Computed values

With PBEsol, harmonic, we obtain for Al$_{2}$CaGe$_{2}$ (P$\bar{3}$m1) (element: Ge) a PBEsol rms displacement of Ge along one axis at 298 K of 0.089 angstrom.